Simulation summary

Within r²SCAN+U, lanthanum manganese osmium oxide (LaMnOsO6) in #149 is found to have a unit cell volume of 116.9 Å³ and a number of atoms in the cell of 9.

gallium arsenide (GaAs) was studied in r²SCAN, where its cell volume V (8 atoms) equals 183.2 Å³.

Within r²SCAN+U, strontium iron scandium oxide (SrFeScO4) in #160 is found to have a unit cell volume (hexagonal axes) of 296.5 Å³ and a number of atoms in the cell of 21.

TiZn3 intermetallic in #194 was studied in TPSS, where its volume of the conventional unit cell (8 atoms) equals 113.7 Å³.

Within r²SCAN+D3(BJ), Zr3S5Te in P3m1 is found to have a volume of the conventional unit cell of 216.2 Å³ and a number of formula units Z of 1.

GaAl(NH3)Se3 in #4 was studied in rev-vdW-DF2, where its unit cell volume (18 atoms) equals 319.3 Å³.

CuAuAgIn in Pmm2 was studied in SOGGA11, where its unit cell volume equals 142.6 Å³ and its number of atoms in the cell equals 8.

barium strontium indium oxide (BaSr2InO) in #123 was studied in LDA, where its unit cell volume equals 138.0 Å³ and its number of atoms in the cell equals 5.

Within r²SCAN, SrNiTeO6 in #149 is found to have a unit-cell volume (9 atoms) of 118.9 Å³ and a volume per atom of 13.22 Å³.

RbKI2O6 in Pm was studied in optB86b-vdW, where its cell volume V equals 176.1 Å³ and its number of formula units Z equals 1.

Within PBE, Li2GeSe3 in #9 is found to have a unit cell volume (Z = 4) of 586.4 Å³ and a volume per atom of 24.44 Å³.

GeAs2Te4 in #139 was studied in r²SCAN, where its conventional cell volume (Z = 2) equals 390.2 Å³.

ReMoAu10 intermetallic in #44 was studied in HSE06 (remark: doubtful), where its conventional cell volume equals 418.0 Å³ and its number of atoms in the cell equals 24.

Cu2SnTe3 in Cm was studied in r²SCAN, where its cell volume equals 344.5 Å³, its number of atoms in the cell equals 12 and its volume per atom equals 28.71 Å³.

NaYIn2I6 in R3 was studied in r²SCAN, where its volume of the unit cell (hexagonal axes) equals 1294 Å³ and its number of formula units Z equals 3.

Within SevenNet-l3i5 (machine-learned potential), beta-Si3N4 is found to have a conventional cell volume of 148.6 Å³, a number of formula units Z of 2 and a volume per atom of 10.61 Å³.

molybdenum boride (MoB4) in #166 was studied in r²SCAN, where its unit-cell volume (hexagonal axes) equals 123.8 Å³ and its number of atoms in the cell equals 15.

Within SevenNet-0+D3(BJ) (machine-learned potential), Mg2SiO4 in #164 is found to have a unit cell volume (Z = 2) of 146.3 Å³ and a volume per atom of 10.45 Å³.

w-BN in P63mc was studied in PBEsol, where its cell volume V (4 atoms) equals 23.54 Å³.

copper sulfide (Cu2S) in #63 was studied in PBE, where its cell volume V (12 atoms) equals 202.8 Å³.

Within PBE, TaSiCSn in #25 is found to have a conventional cell volume of 68.30 Å³ and a number of atoms in the cell of 4.

cesium bismuth copper sulfide (CsBi2CuS4) in #36 was studied in r²SCAN+rVV10, where its unit cell volume equals 827.8 Å³ and its number of atoms in the cell equals 32.

rocksalt CuO was studied in PET-OMat-S (machine-learned potential), where its unit cell volume equals 76.45 Å³ and its number of formula units Z equals 4.

Cs2TeCl3I3 in R3m was studied in PBEsol, where its volume of the conventional unit cell (hexagonal axes, Z = 3) equals 1054 Å³.